First-principles data

We ran r2SCAN+rVV10 on Sc3Te2Se2 (space group C2/m) and found that its formation energy is -1.7 eV per atom. When CuCr2WO8 (space group Cmmm) is calculated with r2SCAN+U, the formation energy is -1.9 eV per atom.